{"compound": "orthorhombic Hf2LaO6Rb", "space_group": "Pmc21", "method": "r²SCAN+rVV10", "unit cell volume [Å³]": 276.6, "number of atoms in the cell": 20, "volume per atom [Å³]": 13.83}
{"compound": "monoclinic MnPbSr2Te4", "space_group": "P2/m", "method": "PET-OMat-S (machine-learned potential)", "unit-cell volume (Z = 1) [Å³]": 273.0}
{"compound": "monoclinic Al2Cl4Li2SSe", "space_group": "C2", "method": "r²SCAN+rVV10", "unit cell volume [Å³]": 456.0, "number of formula units Z": 2}
{"compound": "monoclinic Mg3SSe3Sn", "space_group": "Cm", "method": "WC", "unit-cell volume (16 atoms) [Å³]": 349.5}
{"compound": "hexagonal BaCu4Sr", "space_group": "P6/mmm", "method": "PET-OMat-S (machine-learned potential)", "unit cell volume [Å³]": 140.6, "number of atoms in the cell": 6}
{"compound": "tetragonal dibarium ferrite", "space_group": "P4/mmm", "method": "DFT-r2SCAN", "unit cell volume [Å³]": 127.7, "number of formula units Z": 1, "volume per atom [Å³]": 14.19}
{"compound": "orthorhombic tungstia", "space_group": "Cmcm", "method": "PET-OMAD-S (machine-learned potential)", "cell volume [Å³]": 223.3, "number of formula units Z": 4, "volume per atom [Å³]": 13.95}
{"compound": "tetragonal CaLi2Se4Si", "space_group": "I-4", "method": "DFT (LDA)", "cell volume V (16 atoms) [Å³]": 394.9}
{"compound": "monoclinic C2Sc3Y3", "space_group": "C2", "method": "PET-OMAD-S (machine-learned potential)", "volume of the conventional unit cell [Å³]": 345.6, "number of formula units Z": 2}
{"compound": "orthorhombic BiO3Tm", "space_group": "Ibca", "method": "DFT-r2SCAN", "volume of the conventional unit cell (80 atoms) [Å³]": 1243}
{"compound": "TlHF2", "space_group": "I4/mcm", "method": "PET-MAD-S 1.6 (machine-learned potential)", "cell volume V (Z = 4) [Å³]": 243.5}
{"compound": "Ba3Ni4Sb6", "space_group": "C2/m", "method": "DFT-PBE", "volume of the conventional unit cell (Z = 2) [Å³]": 697.1}
{"compound": "monoclinic Co2Pt2Rh3", "space_group": "C2/m", "method": "PET-OMat-S (machine-learned potential)", "unit cell volume (14 atoms) [Å³]": 191.9, "volume per atom [Å³]": 13.71}
{"compound": "monoclinic Ca4Ga3O10Sc", "space_group": "P21/c", "method": "DFT-HSE06", "volume of the conventional unit cell [Å³]": 452.9, "number of atoms in the cell": 36}
{"compound": "rhombohedral Al3O6Sc", "space_group": "R3", "method": "MACE-MPA-0 (machine-learned potential)", "conventional cell volume (hexagonal axes, Z = 3) [Å³]": 283.4}
{"compound": "hexagonal HgSbTl", "space_group": "P63/mmc", "method": "r²SCAN+rVV10", "volume of the unit cell (6 atoms) [Å³]": 162.8, "volume per atom [Å³]": 27.13}
{"compound": "Na2Pd3O4", "space_group": "Immm", "method": "MACE-MPA-0 (machine-learned potential)", "volume of the unit cell (18 atoms) [Å³]": 226.2}
{"compound": "tetragonal Bi4Pt", "space_group": "P4/nbm", "method": "DFT-PBEsol", "cell volume V (Z = 2) [Å³]": 276.2}
{"compound": "V2In", "space_group": "I4/mmm", "method": "TPSS", "unit cell volume (6 atoms) [Å³]": 94.70}
{"compound": "brownmillerite GaO5ScSr2", "method": "DFT-PBE", "unit cell volume (Z = 4) [Å³]": 523.1}
{"compound": "hexagonal AgIrSi2Zn4", "space_group": "P-6m2", "method": "vdW-DF-cx", "volume of the conventional unit cell [Å³]": 122.9, "number of atoms in the cell": 8}
{"compound": "trigonal AsGa2P", "space_group": "P3m1", "method": "DFT-PBEsol", "volume of the unit cell (8 atoms) [Å³]": 170.7, "volume per atom [Å³]": 21.33}
{"compound": "B2 CuTi", "space_group": "Pm-3m", "method": "DFT-PBEsol", "cell volume V (2 atoms) [Å³]": 28.13}
{"compound": "monoclinic elemental selenium", "space_group": "C2/m", "method": "PBEsol+D3(BJ)", "cell volume (6 atoms) [Å³]": 126.0}
{"compound": "orthorhombic AlIn2N3", "space_group": "Cmc21", "method": "HSEsol", "cell volume (24 atoms) [Å³]": 317.8}
{"compound": "orthorhombic CaMg5Pt6", "space_group": "Cmmm", "method": "DFT-r2SCAN", "unit cell volume [Å³]": 390.4, "number of atoms in the cell": 24}
{"compound": "La11Ag4Al9", "space_group": "Cmmm", "method": "DFT-r2SCAN", "cell volume V (48 atoms) [Å³]": 1282}
{"compound": "tetragonal In2N7Sc5", "space_group": "I4/mmm", "method": "DFT-PBE", "conventional cell volume [Å³]": 336.0, "number of formula units Z": 2, "volume per atom [Å³]": 12.00}
{"compound": "monoclinic C2H12Br4HgN6", "space_group": "C2/c", "method": "r²SCAN+rVV10", "cell volume [Å³]": 1330, "number of atoms in the cell": 100}
{"compound": "orthorhombic S3YYb", "space_group": "Cmcm", "method": "DFT-r2SCAN", "cell volume [Å³]": 445.8, "number of formula units Z": 4}
{"compound": "CuGaO2", "space_group": "Pna21", "method": "SevenNet-0+D3(BJ) (machine-learned potential)", "conventional cell volume [Å³]": 190.3, "number of atoms in the cell": 16}
{"compound": "rhombohedral Ag4Sn3Te8Y", "space_group": "R-3m", "method": "DFT-r2SCAN", "cell volume V (hexagonal axes, 48 atoms) [Å³]": 1356}